Simulation summary

| Crystal | Space group | System | Method | Result | experimental value |
|---|---|---|---|---|---|
| NiAgCu₂ | P4/mmm, tetragonal | - | GGA-PBEsol | length of lattice vector a 3.715 Å; lattice constant c 3.591 Å; D_calc 9.836 g/cm3; average nearest-neighbor distance ⟨dNN⟩ 2.584 Å | - |
| D022 TiAl₃ | - | - | GGA-PBEsol | length of lattice vector a 3.815 Å; lattice constant c 8.556 Å; D_calc 3.436 g/cm3; average nearest-neighbor distance ⟨dNN⟩ 2.698 Å; shortest Ti nearest-neighbour distance 2.698 Å; longest Ti bond length in the first coordination shell 2.866 Å | a = 3.848 Å (tetragonal), density 3.4 g/cm³ |
| AuLaO2 | P63/mmc | - | GGA-PBEsol | length of lattice vector a 3.854 Å; lattice constant c 11.81 Å | - |
| ordered Sc₀.₈Al₀.₂N | Immm, orthorhombic | - | r²SCAN | length of lattice vector a 3.114 Å; lattice constant b 4.459 Å; lattice constant c 15.57 Å; D_calc 4.253 g/cm3; average nearest-neighbor distance ⟨dNN⟩ 2.176 Å; shortest Al nearest-neighbour distance 2.117 Å | - |
| GaBP₂ | R3m, rhombohedral | +1.5% strain applied along the [112̄0] axis | GGA-PBEsol | length of lattice vector a 3.512 Å; lattice constant c 17.55 Å; D_calc 3.752 g/cm3; average nearest-neighbor distance ⟨dNN⟩ 2.067 Å; shortest B nearest-neighbour distance 1.955 Å; longest B bond length in the first coordination shell 2.132 Å | - |
| NiAs-type ScTe | P6₃/mmc, hexagonal | +1.2% strain applied along the [0001] axis | GGA-PBEsol | length of lattice vector a 4.021 Å; lattice constant c 7.023 Å; D_calc 5.829 g/cm3; average nearest-neighbor distance ⟨dNN⟩ 2.910 Å; shortest Te nearest-neighbour distance 2.910 Å; longest Te bond length in the first coordination shell 2.910 Å | unstrained ScTe (NiAs type, P63/mmc): a = 4.12, c = 6.748 Å (298 K); unstrained ScTe (hexagonal, P63/mmc): density 5.65 g/cm³ (298 K) |
| Li3Sb | Fm-3m | +1% uniaxial strain along [111] | r²SCAN | length of lattice vector a 6.554 Å; D_calc 3.364 g/cm3; average nearest-neighbor distance ⟨dNN⟩ 2.831 Å; shortest Li nearest-neighbour distance 2.830 Å; longest Li bond length in the first coordination shell 2.861 Å; average Poisson strain 0.007 % | unstrained Li3Sb (β, Fm-3m): density 3.29 g/cm³; unstrained Li3Sb (β, cubic, Fm-3m): a = 6.559 Å |
| ScAlCTe | R3m, rhombohedral | - | GGA-PBEsol | length of lattice vector a 3.795 Å; lattice constant c 20.49 Å | - |
| IrO₂ | P4₂/mnm, tetragonal | - | GGA-PBEsol | length of lattice vector a 4.485 Å; lattice constant c 3.165 Å; D_calc 11.70 g/cm3; average nearest-neighbor distance ⟨dNN⟩ 1.959 Å; shortest O nearest-neighbour distance 1.959 Å; longest O bond length in the first coordination shell 1.993 Å | a = 4.499, c = 3.146 Å (rutile), density 11.7 g/cm³ (tetragonal, 298 K) |
| ordered Ga₀.₅Al₀.₅N | P4/mmm, tetragonal | - | GGA-PBEsol | length of lattice vector a 2.928 Å; lattice constant c 4.145 Å; D_calc 5.826 g/cm3; average nearest-neighbor distance ⟨dNN⟩ 2.071 Å; shortest Ga nearest-neighbour distance 2.071 Å; longest Ga bond length in the first coordination shell 2.073 Å | - |
| HfNbS₄ | P2/m, monoclinic | - | PBE+D3(BJ) | length of lattice vector a 5.725 Å; lattice constant b 3.444 Å; lattice constant c 6.001 Å; D_calc 5.609 g/cm3; average nearest-neighbor distance ⟨dNN⟩ 2.486 Å; ∠(a, c) of the conventional cell 90.25 ° | - |
| Ga2AlN3 | P3m1 | -1% biaxial strain in the (0001) plane | GGA-PBEsol | length of lattice vector a 3.120 Å; lattice constant c 7.751 Å; D_calc 5.295 g/cm3; average nearest-neighbor distance ⟨dNN⟩ 1.909 Å; shortest Al nearest-neighbour distance 1.887 Å; longest Al bond length in the first coordination shell 1.901 Å | - |